1. Ag1 Sn1 [#194]: GGA-PBEsol cell volume (Z = 2) 89.90 Å³, volume per atom 22.48 Å³
2. C4 Cr1 Hf1 Ti2 [#12]: GGA-PBEsol conventional cell volume 161.3 Å³, number of atoms in the cell 16